Simulation summary

cerium iron fluoride (CeFe₂F₈) (Cm) | r²SCAN+U | nearest neighbours (Fe–F) 1.90 Å | nearest neighbours (Ce–F) 2.22 Å
lithium hexahydroxoplatinate(IV) (P2₁/c) | r²SCAN with spin–orbit coupling | valence spin splitting 0.00 meV | valence spin splitting coefficient α 0.00 eV Å | conduction spin splitting 0.00 meV | conduction spin splitting coefficient α 0.00 eV Å